Simulation summary

TaMnCoRu in F-43m was studied in r2SCAN meta-GGA, where its reflectance (450 nm) equals 56 %, its reflectance (550 nm) equals 54 %, its reflectance (633 nm) equals 54 % and its reflectance (650 nm) equals 53 %. Within r2SCAN meta-GGA, Ba2PdZn4Ge3 in P-4m2 is found to have a resistivity times mean free path along worst axis of 88.4 ×10⁻¹⁶ Ω m².